First-principles data

- La4GeBi2 (I-42d, #122): r2SCAN+rVV10 number of electrons in occupied 5d states per La atom 2.1, occupied La 5d band center relative to the Fermi level -1.98 eV, number of electrons in occupied 4f states per La atom 0.1, occupied La 4f band center relative to the Fermi level -1.50 eV, number of electrons in occupied 4s states per Ge atom 1.4, occupied Ge 4s band center relative to the Fermi level -7.84 eV
- MgInAlO4 (P4122, #91): r²SCAN number of electrons in occupied 2p states per O atom 5.2, normalized first moment of the occupied O 2p projected density of states about the VBM -2.06 eV
- Ba2Au6InGe (C2/m, #12): r²SCAN number of electrons in occupied 5p states per In atom 2.7, occupied In 5p band center relative to the Fermi level -3.03 eV, number of electrons in occupied 4s states per Ge atom 1.6, occupied Ge 4s band center relative to the Fermi level -8.92 eV, number of electrons in occupied 4p states per Ge atom 3.3, occupied Ge 4p band center relative to the Fermi level -3.63 eV
- Ba3PN (Pmc21, #26): r2SCAN+rVV10 number of electrons in occupied 5p states per Ba atom 6.0, normalized first moment of the occupied Ba 5p projected density of states about the VBM -12.99 eV, number of electrons in occupied 3p states per P atom 4.8, normalized first moment of the occupied P 3p projected density of states about the VBM -1.13 eV, number of electrons in occupied 2p states per N atom 4.7, normalized first moment of the occupied N 2p projected density of states about the VBM -0.82 eV